Calculated properties

crystal; space group; functional; result
BaMgSbH; P3m1; r²SCAN; "unit cell volume 103.2 Å³; number of atoms in the cell 4; volume per atom 25.81 Å³"
ordered ReS0.5Se0.5Te; R3m, No. 160; rVV10; "unit cell volume (hexagonal axes) 404.0 Å³; number of atoms in the cell 18"
SnPb4S5; I4/m, No. 87; r²SCAN; "unit cell volume 525.0 Å³; number of formula units Z 2"
CuIr; R-3m, No. 166; PBE; "unit cell volume (hexagonal axes) 80.89 Å³; number of formula units Z 3"
Co7Ti4Si4; P42/nmc, No. 137; r²SCAN; unit cell volume (Z = 2) 361.5 Å³
Zn2PdTa3; P4/mmm, No. 123; r²SCAN-L; "unit cell volume (6 atoms) 96.18 Å³; volume per atom 16.03 Å³"
RbK2UCl6; R3; r²SCAN+U; "unit cell volume (hexagonal axes) 1075 Å³; number of formula units Z 3; volume per atom 35.83 Å³"
Pt5Rh3; I-4m2, No. 119; r²SCAN; "unit cell volume (16 atoms) 236.3 Å³; volume per atom 14.77 Å³"
Co2YNaO4; P4/mmm, No. 123; r²SCAN; "unit cell volume 90.16 Å³; number of atoms in the cell 8; volume per atom 11.27 Å³"
Ag6YGe2; P4/mmm, No. 123; r²SCAN; "unit cell volume 167.9 Å³; number of formula units Z 1; volume per atom 18.66 Å³"
PbGe3O8; Cmmm; LDA; "unit cell volume 245.9 Å³; number of formula units Z 2; volume per atom 10.25 Å³"
Ca2LiSbO; P4/mmm, No. 123; MACE-MPA-0 (machine-learned potential); "unit cell volume 101.0 Å³; number of atoms in the cell 5"
Sc4SeTe5; R-3m, No. 166; optB88-vdW; "unit cell volume (hexagonal axes) 880.3 Å³; number of formula units Z 3"
beryllium peroxide; Pa-3, No. 205; TM; unit cell volume (Z = 4) 78.37 Å³
Al2Ga2SrBa2; Immm, No. 71; r²SCAN; "unit cell volume 454.2 Å³; number of atoms in the cell 14"
Zn4SSe2Te; Pmm2; MS0; "unit cell volume 187.2 Å³; number of atoms in the cell 8"
SbNO; Cc; SCAN+rVV10; unit cell volume (Z = 4) 231.9 Å³
Ni3Ge; P63/mmc, No. 194; LDA; unit cell volume (Z = 2) 84.83 Å³
CuAu6; P4/mmm, No. 123; PBEsol; "unit cell volume (Z = 1) 123.1 Å³; volume per atom 17.58 Å³"
AuY4AsSe2; Cmmm, No. 65; PBEsol; "unit cell volume 378.7 Å³; number of atoms in the cell 16; volume per atom 23.67 Å³"
Nb2Hf2C3N; Pmmm, No. 47; PET-OMat-S (machine-learned potential); "unit cell volume 94.88 Å³; number of atoms in the cell 8"
RuNi; P3m1; MACE-MPA-0 (machine-learned potential); unit cell volume (Z = 3) 75.61 Å³
ordered Sn0.5Ge0.5; I212121, No. 24; PBEsol; unit cell volume (16 atoms) 455.5 Å³
In3MgCa3; C2/m, No. 12; r²SCAN; unit cell volume (28 atoms) 835.8 Å³
Cu5Te2S2; C2/m; r²SCAN; "unit cell volume 351.4 Å³; number of formula units Z 2"
cubic germanium(II) selenide; -; PBEsol; "unit cell volume (8 atoms) 172.0 Å³; volume per atom 21.50 Å³"
TaNbCr2Mo8; C2/m; PET-OMat-S (machine-learned potential); "unit cell volume 372.2 Å³; number of atoms in the cell 24; volume per atom 15.51 Å³"
VCa2O4; Pbam, No. 55; r²SCAN+U; "unit cell volume 166.5 Å³; number of atoms in the cell 14; volume per atom 11.89 Å³"
SbSCl; Pnma; LDA; "unit cell volume 274.8 Å³; number of atoms in the cell 12"
Al3Cu2NiY3; P-62m, No. 189; PBEsol; "unit cell volume 164.5 Å³; number of atoms in the cell 9"
AlIn3S6; Cm, No. 8; rVV10; "unit cell volume 465.7 Å³; number of formula units Z 2"
W5Ta4; P-3m1, No. 164; r²SCAN; unit cell volume (Z = 1) 150.1 Å³